Calculated properties

Task: estimate the HSE06+D3 result for As2S2Se (R-3m).
Answer: cell volume (hexagonal axes) 317.1 Å³ and number of formula units Z 3

Task: estimate the DFT (LDA) result for TaWS₂Se₂ (P3m1, trigonal).
Answer: cell volume (12 atoms) 228.2 Å³

Task: estimate the rSCAN result for CaY₂SnC (P4/mmm, tetragonal).
Answer: cell volume 118.7 Å³, number of atoms in the cell 5 and volume per atom 23.75 Å³

Q: What does MACE-MPA-0 (machine-learned potential) give for SrCaRhAgN (Pmmm, orthorhombic)?
A: The cell volume (Z = 1) is 105.8 Å³ and the volume per atom is 21.16 Å³.

Task: estimate the DFT (LDA) result for KSrSb (F-43m).
Answer: cell volume 474.6 Å³ and number of atoms in the cell 12

Task: estimate the r2SCAN+D3(BJ)-ATM result for ordered InP₀.₂₅As₀.₇₅ (Cmm2, orthorhombic).
Answer: cell volume 878.5 Å³ and number of atoms in the cell 32

Q: What does DFT-PBEsol give for Y₄SiSe₃ (I4/mmm, tetragonal)?
A: The cell volume is 373.3 Å³, the number of formula units Z is 2 and the volume per atom is 23.33 Å³.

Q: What does DFT-PBEsol give for Mg₆S₄SeTe (P3m1, trigonal)?
A: The cell volume is 296.5 Å³ and the number of formula units Z is 1.

Q: What does r2SCAN+rVV10 give for GaAl₂MoTe₆ (C2/m, monoclinic)?
A: The cell volume is 1225 Å³ and the number of formula units Z is 4.

Task: estimate the DFT-r2SCAN result for Cu₂MgTe₂ (P3̄m1, trigonal).
Answer: cell volume 109.0 Å³ and number of atoms in the cell 5

Task: estimate the DFT-r2SCAN result for Pb₂TlTaO₆ (Fm3̄m, cubic).
Answer: cell volume 576.6 Å³ and number of formula units Z 4

Q: What does SevenNet-l3i5+D3(BJ) (machine-learned potential) give for Na₂MgPb (P6₃/mmc, hexagonal)?
A: The cell volume is 220.8 Å³ and the number of formula units Z is 2.

Task: estimate the MACE-MPA-0 (machine-learned potential) result for Ca₂Zn₃Al (Cm, monoclinic).
Answer: cell volume (Z = 2) 259.4 Å³

Q: What does r2SCAN+rVV10 give for BiNbSe₄ (P3, trigonal)?
A: The cell volume (72 atoms) is 1873 Å³.

Q: What does vdW-DF3-opt2 give for L12 YAl₃?
A: The cell volume is 76.26 Å³, the number of atoms in the cell is 4 and the volume per atom is 19.07 Å³.

Task: estimate the vdW-DF2 result for TiHf₂TaSe₈ (P2/m, monoclinic).
Answer: cell volume (12 atoms) 320.0 Å³

Task: estimate the DFT-r2SCAN result for Co₃Ni₂Si₅ (P4/mmm, tetragonal).
Answer: cell volume (Z = 1) 106.7 Å³ and volume per atom 10.67 Å³

Task: estimate the DFT-HSE06 result for Ag₆Au₂Te₃Se (R3, rhombohedral).
Answer: cell volume (hexagonal axes, 36 atoms) 899.9 Å³

Task: estimate the rev-vdW-DF2 result for 3R-ZrCl₂.
Answer: cell volume (hexagonal axes) 192.0 Å³, number of formula units Z 3 and volume per atom 21.33 Å³

Task: estimate the DFT-r2SCAN result for Y₂ZrN₂ (Immm, orthorhombic).
Answer: cell volume (Z = 2) 167.7 Å³

Q: What does r2SCAN-L give for Ti₂Ni₂GeSi (P4mm, tetragonal)?
A: The cell volume is 82.05 Å³ and the number of formula units Z is 1.

Task: estimate the PBE+U result for Li₃Cd₂VO₆ (C2/m, monoclinic).
Answer: cell volume 265.7 Å³ and number of atoms in the cell 24

Task: estimate the DFT-PBEsol result for NbSeF₂ (P4/mmm, tetragonal).
Answer: cell volume 80.96 Å³ and number of atoms in the cell 4

Q: What does DFT-PBEsol give for Cu2ZnSnSe4 (I-42m)?
A: The cell volume (16 atoms) is 362.2 Å³.